Calculated properties

With r2SCAN with HSE06 band edges, we obtain for C substituting for Sb in half-Heusler titanium cobalt antimonide a zero phonon line (electron capture at charge 0) of 0.92 eV, a relaxation energy (electron capture at charge 0) of 0.36 eV, a mean phonon energy (electron capture at charge 0) of 23 meV, a lower bound on the Huang Rhys factor (electron capture at charge 0) of 15.6, a classical barrier to nonradiative capture (electron capture at charge 0) of 0.21 eV and an emission peak if radiative (electron capture at charge 0) of 0.56 eV. Calculations on Pt2Co5NiGe4 (Fmm2) with HSE06 (remark: doubtful: the cell isn't fully relaxed) yield a net magnetic moment of 0.66 μB/atom. With r2SCAN, we obtain for TlBa2CuO5 (P4/mmm) a density of 7.49 g/cm³. With HSE06, we obtain for In substituting for Si in amorphous Si4N2O5 (average over sites) (remark: this method failed its lab check in oxides; a learned potential made the glass; HSE06 spreads holes too much in silica) a transition level above valence band (0/-1) of 1.12 eV, a transition level below conduction band (0/-1) of 4.33 eV, a transition level above valence band (-1/-2) of 5.28 eV and a transition level below conduction band (-1/-2) of 0.17 eV. Calculations on UCo2 (Fd-3m) with r2SCAN yield a reflectance (450 nm) of 62 %, a reflectance (550 nm) of 61 %, a reflectance (633 nm) of 65 % and a reflectance (650 nm) of 66 %. Calculations on K2PtAs2Se6 (P-3) with r2SCAN+rVV10 yield a formation energy of -0.62 eV/atom. With HSE06, we obtain for Ga substituting for In complexed with an O vacancy in c-indium(III) oxide (remark: shallow levels aren't counted) an only stable charge of 2 e. With r2SCAN+rVV10 with HSE06 band edges, we obtain for C substituting for N in ZrNBr (zirconium nitride bromide) (R-3m) (in the growth limit that most favours this defect) (remark: further charges may be stable) a formation energy with Fermi level in mid gap of 1.66 eV. With r2SCAN, we obtain for LaCu2Ga2 (I4/mmm) a wavelength (dip in reflectance) of 510 nm and a reflectance (dip in reflectance) of 42 %. With r2SCAN, we obtain for Ag2TaNbO6 (001) (P4/mmm) (remark: perhaps lowered by a distortion) a surface energy of 0.98 J/m2. Calculations on AgPbBiCl6 (P-31c) with r2SCAN+rVV10 yield an electrons per atom (filled shells, Ag 4d) of 9.9, a band centre from the valence band top (filled shells, Ag 4d) of -1.60 eV, an electrons per atom (filled shells, Pb 6s) of 2.0, a band centre from the valence band top (filled shells, Pb 6s) of -6.63 eV, an electrons per atom (filled shells, Pb 6p) of 1.2 and an electrons per atom (filled shells, Bi 6s) of 2.0. With r2SCAN, we obtain for CaAgGe2 (P2_1/m) an absorption of a small sphere in water (400 to 700 nm) of 11 μm²/μm³ and an absorption of a small sphere in water (700 to 1350 nm) of 8.8 μm²/μm³. With MACE-MPA-0 (machine-learned potential), we obtain for SnPtO4 (Cmmm) a shear modulus (Hill average) of 71.98 GPa, a Young's modulus (Hill average) of 189.8 GPa, a Poisson's ratio (Hill average) of 0.318, a longitudinal speed of sound in a polycrystal of 5.578 km/s, a transverse speed of sound in a polycrystal of 2.880 km/s and an elastic Debye temperature of 418.7 K. Calculations on KZnAsSe3 (P21/m) with HSE06 yield a calculated least direct gap of 2.11 eV and a calculated band gap with spin-orbit coupling of 1.75 eV. Calculations on TaMo2 (I4/mmm) with r2SCAN yield a permittivity at 633 nm (ε1) of -0.03 and a permittivity at 633 nm (ε2) of 25. With r2SCAN+U, we obtain for SrFeSn(PO4)3 (R-3) a distance to the next valence band of its spin of 0.00 eV. Calculations on Ni8PtP2 (Cm) with r2SCAN yield a formation energy of -0.24 eV/atom. Calculations on the NbS2/1L arsenene contact with r2SCAN+rVV10 with HSE06 band edges (remark: this method failed a lab check: a barrier's change between two contacts, against spectra) yield an electron barrier of 1.88 eV and a hole barrier of 0.223 eV. With r2SCAN+rVV10 with HSE06 band edges, we obtain for a film of HfSiO4(100) [I4_1/amd] on Ca2GeO4(101) [Pnma] a valence offset (film less substrate) of -0.35 eV and a conduction offset (film less substrate) of 1.48 eV. Calculations on a Cd antisite on the Mg site in ordered Mg0.25Cd0.75O (P-43m) with DD-RSH-CAM (remark: further charges may be stable) yield a transition level above valence band (+2/0) of 0.48 eV and a transition level below conduction band (+2/0) of 2.29 eV. With r2SCAN+rVV10, we obtain for OsW2Te4 (C2/m) a formation energy of 0.28 eV/atom. With r2SCAN, we obtain for the (010) surface of LaNiIn4 (Cmcm) (ending in half a plane of In over In) a surface energy of 0.88 J/m2. Calculations on Ti2ReB2 (P4/mbm) with HSE06 + SOC yield a undoped conductivity over relaxation time (300 K) of 350 ×10¹⁸ per Ω m s, a undoped conductivity over relaxation time (600 K) of 350 ×10¹⁸ per Ω m s and a undoped conductivity over relaxation time (900 K) of 360 ×10¹⁸ per Ω m s. With HSE06, we obtain for K4CaZn3F12 (Im-3m) a calculated band gap of 6.85 eV. Calculations on HfOS (hafnium oxysulfide) (P2_13) with r2SCAN yield a mean longitudinal polar phonon of 57 meV. Calculations on C10H12ClN3O (P-1) with r2SCAN+rVV10 yield a field gradient Vzz (O) of -13.3 ×10²¹ V/m², a field gradient's asymmetry (O) of 0.58, a quadrupole coupling size (O) of 8.24 MHz, a highest NQR line (O) of 2.34 MHz, a field gradient Vzz (Cl) of -2.25 ×10²¹ V/m² and a field gradient's asymmetry (Cl) of 0.79. With r2SCAN, we obtain for RbB3N2H12 (P2_1/c) an elastic constant (C11) of 25.1 GPa, an elastic constant (C12) of 9.8 GPa, an elastic constant (C13) of 9.3 GPa, an elastic constant (C22) of 16.7 GPa, an elastic constant (C23) of 7.9 GPa and an elastic constant (C33) of 29.5 GPa. With HSE06+D3(BJ), we obtain for C2N2O6S2 (C2/c) (external pressure of 1.5 GPa) a calculated smallest direct gap of 5.356 eV. With r2SCAN+U, we obtain for the (111) surface of V(PO4)F (C2/c) (ending in O (out of OF) over PO and, on the other side, ending in OF over F (out of OF) and PO) a mean surface energy of 0.79 J/m², a filled surface states above valence top of 0.73 eV and a mean tensile surface stress averaged over directions of 1.2 N/m. Calculations on Li3TiF8 (Cmcm) with r2SCAN yield a hole mass (along c) of 5.2 m_e, a hole mass (along a) of 7.0 m_e and a hole mass (along b) of 11 m_e. Calculations on C12H14N2O6P2Zn (P-1) with r2SCAN+rVV10 yield a volume of 9.4 Å³/atom. Calculations on Zr2MoGe2 (P4/mbm) with r2SCAN yield a volume of 17.9 Å³/atom.